Simulation summary

Q: What does hybrid DFT (HSE06) give for BeIn2SnAs2P2 (C2) (at 2 GPa)?
A: The longest As–X distance (X = first-shell neighbor) is 2.278 Å and the relative change in volume ΔV/V_0 is -2.727 %.